BSi2Sb [I-42d]
functional: r²SCAN
formation energy per atom: 0.1 eV/atom

BaTb2S4 [Pnma]
functional: r2SCAN+rVV10
remark: 4f levels left out
band-gap shift per unit pressure: -42.3 meV/GPa
theoretical ∂E_g/∂(ln V): 2.72 eV
theoretical a_V (lowest direct gap): 2.72 eV
modulus of hydrostatic compression: 64.1 GPa

Ba4Nb2TeO12 [R3m], Sb on Te's site, in the growth that favours it most
functional: r2SCAN with HSE06 band edges
defect formation energy at the valence band maximum (q = 0): 1.66 eV
defect formation energy at the valence band maximum (q = -1): 2.82 eV

Tm2S3 [R-3c], hole transport
functional: r2SCAN with spin–orbit coupling
absolute Seebeck coefficient S(T = 600 K) at doping level N = 1e+18 cm⁻³: 675 μV/K
absolute Seebeck coefficient S(T = 600 K) at doping level N = 1e+19 cm⁻³: 478 μV/K
absolute Seebeck coefficient S(T = 600 K) at doping level N = 1e+20 cm⁻³: 289 μV/K
absolute Seebeck coefficient S(T = 600 K) at doping level N = 1e+21 cm⁻³: 144 μV/K

gamma′-V2O5 [Pnma]
functional: r²SCAN
avg. Bader vol. (V): 7.2 Å³
avg. Bader vol. (O): 16.4 Å³

YZn(100) [Pm-3m]/BiVO4(010) [C2/c] interface
functional: r2SCAN+rVV10
remark: this method failed a lab check: work of separation
ideal work of separation: 3.73 J/m²

CaMg2N2(0001) [P-3m1]/AlN(0001)A [P6_3mc] interface
functional: r2SCAN+rVV10
ideal work of separation: 2.41 J/m²
shortest interatomic distance across the interface: 1.94 Å
interfacial dipole energy: -0.209 eV

Ga2UBr6 [P2_1/c]
functional: r2SCAN+U
cell volume per atom: 35 Å³/atom

K4Au4SeS3 [Pm]
functional: evGW0@r2SCAN
theoretical bandgap energy: 3.6 eV

U2Ni2Sn [P4/mbm]
functional: r²SCAN
modulus of rigidity: 39.5 GPa
elastic modulus: 106 GPa
ν: 0.34
ρ_calc: 12 g/cm3
modulus of hydrostatic compression: 109 GPa
universal elastic anisotropy index: 0.39

Y3Co8Sn4 [P6_3mc]
functional: r²SCAN
DOS at E_F: 0.56 per eV per atom

NASICON-type KHf2(PO4)3, at 300 K
functional: r²SCAN
50% quantile of the κ_L-weighted phonon frequency distribution for a 100 nm grain size: 68 cm-1
90% quantile of the κ_L-weighted phonon frequency distribution for a 100 nm grain size: 213 cm-1

CaIr2P2 [P3_221]
functional: HSE06
theoretical E_g (direct): 0.72 eV
theoretical electronic band gap E_g with SOC included: 0.57 eV
theoretical min. direct gap (incl. SOC): 0.59 eV

Mg2C3 [C2/m], +3% biaxial strain in the (100) plane
functional: WC
lowest Γ-point phonon frequency excluding acoustic modes (imaginary reported as negative): 202.0 cm-1

NbO2 [I4_1/a], (100) facet, terminated by 2 O over Nb, from the bulk band edges
functional: r²SCAN
CBM depth below vacuum: 4.7 eV

Cd4Sn2SeTe5 [P3m1]
functional: mBEEF
formation energy per atom: -0.3 eV/atom

VSn2 [Fddd], (001) facet, terminated by Sn over V
functional: r²SCAN
workfunction: 4.4 eV

P3221 SiO2(01-11) on P-4m2 InGaAs2(100) [zincblende (110)]
functional: r2SCAN+rVV10
shortest interatomic distance across the interface: 1.83 Å

SrPtTeO6 [P312], -4.5% biaxial strain in the (0001) plane
functional: HSE06+BSE
excitation energy of the lowest-lying bright excitonic state: 4.032 eV

TiRu4Zn2Ge [P4/mmm]
functional: PBEsol
lowest Γ-point phonon frequency excluding acoustic modes (imaginary reported as negative): 90.04 cm-1
phonon-limited basal-plane resistivity at 300 K: 18.05 μΩ cm
c-axis electron-phonon resistivity at 300 K: 21.35 μΩ cm
λ_ep: 0.398
mean free path l_e of conduction electrons at 300 K: 4.444 nm

C7H8N2O3 [Pnma]
functional: r2SCAN with spin–orbit coupling
SOC-induced valence-band spin splitting: 0.00 meV
VB spin-splitting coefficient α: 0.00 eV Å
conduction-band spin splitting Δ_c: 0.00 meV
spin-splitting parameter α of the conduction band: 0.00 eV Å

olivine LiMnAsO4
functional: r2SCAN+U
distance to the convex hull: 0.0 meV per atom
ρ_calc: 4.10 g/cm3

MnS(100) [Fm-3m]/InAs(110) [F-43m] interface
functional: r2SCAN+rVV10
ideal work of separation: 0.38 J/m²
shortest interatomic distance across the interface: 2.84 Å
interfacial dipole energy: 0.20 eV

Ca2Pd2Bi3 [C2/m]
functional: r2SCAN+rVV10
Ca 3d PDOS at E_F (states/eV/Ca atom): 0.37
Pd 4d PDOS at E_F (states/eV/Pd atom): 0.20
Bi 6s PDOS at E_F (states/eV/Bi atom): 0.047
Bi 6p PDOS at E_F (states/eV/Bi atom): 0.44